Computed values

According to r²SCAN, quasi-harmonic to first order, at constant pressure, with the electrons' part, if any, PrNi2As2 (space group I4/mmm) has a r2SCAN isobaric heat capacity at 300 K of 123.5 J/(mol K).
According to r²SCAN, quasi-harmonic to first order, at constant pressure, with the electrons' part, if any, Fe4ZnB4 (space group Immm) has a r2SCAN isobaric heat capacity at 300 K of 171.0 J/(mol K).
According to r²SCAN, quasi-harmonic to first order, at constant pressure, with the electrons' part, if any, Ti3Mo2Si3C (space group P6_3/mcm) has a r2SCAN isobaric heat capacity at 300 K of 192.6 J/(mol K).
At the r²SCAN, quasi-harmonic to first order, at constant pressure level, ScZr (space group Pmmn) shows a r2SCAN isobaric heat capacity at 300 K of 49.6 J/(mol K).
At the r²SCAN, quasi-harmonic to first order, at constant pressure, with the electrons' part, if any level, Sc2Cr3O12 (space group Ia-3d) shows a r2SCAN isobaric heat capacity at 300 K of 303 J/(mol K).
According to r²SCAN, quasi-harmonic to first order, at constant pressure, BaIrSbF (space group P4/mmm) has a r2SCAN isobaric heat capacity at 300 K of 97.6 J/(mol K).
According to r²SCAN, quasi-harmonic to first order, at constant pressure, with the electrons' part, if any, RhTeBr (space group Pnma) has a r2SCAN isobaric heat capacity at 300 K of 73.2 J/(mol K).
According to r²SCAN, quasi-harmonic to first order, at constant pressure, MnP2O6 (space group I-42m) has a r2SCAN isobaric heat capacity at 300 K of 144.0 J/(mol K).
At the r²SCAN, quasi-harmonic to first order, at constant pressure, with the electrons' part, if any level, CsCu5S3 (space group Pmma) shows a r2SCAN isobaric heat capacity at 300 K of 221.4 J/(mol K).
According to r²SCAN, quasi-harmonic to first order, at constant pressure, ThSe2 (space group Fm-3m) has a r2SCAN isobaric heat capacity at 300 K of 73.8 J/(mol K).
At the r²SCAN, quasi-harmonic to first order, at constant pressure level, Na2AgP (space group Cmcm) shows a r2SCAN isobaric heat capacity at 300 K of 98.0 J/(mol K).
According to r²SCAN, quasi-harmonic to first order, at constant pressure, with the electrons' part, if any, PmNbO4 (space group C2/c) has a r2SCAN isobaric heat capacity at 300 K of 117.6 J/(mol K).